V2SiO6 [P21/c]; r²SCAN+U; volume 11.9 Å³ per atom
TaCo7 [Fm-3m, no. 225]; PET-OMat-S (machine-learned potential); volume 11.6 Å³ per atom
TlCrIrO6 [P312]; DFT (r2SCAN); volume 11.8 Å³ per atom
RbKSn2As2 [P3m1, no. 156]; r²SCAN+rVV10; volume 32.0 Å³ per atom
Ba3Mo4N8 [Cm, no. 8], spin-paired calculation; DFT (r2SCAN); volume 20.9 Å³ per atom
Dy6C3S2 [C2/m, no. 12]; DFT (r2SCAN); volume 20.2 Å³ per atom
KAuPTe3 [C2/m, no. 12]; r²SCAN+rVV10; volume 32.7 Å³ per atom
Ca2MnRuO6 [P21/m]; r²SCAN+U; volume 11.2 Å³ per atom
BaHBrCl [Pm], +0.5% biaxial strain in the (001) plane; DFT (PBEsol); volume 26.0 Å³ per atom
Ag3ScCl6 [R-3, no. 148]; MACE-MPA-0 (machine-learned potential); volume 24.8 Å³ per atom
In24Sn5 [I-43m, no. 217]; DFT (r2SCAN); volume 26.9 Å³ per atom
FeCr2Te4 [C2/m, no. 12]; DFT (r2SCAN); volume 24.4 Å³ per atom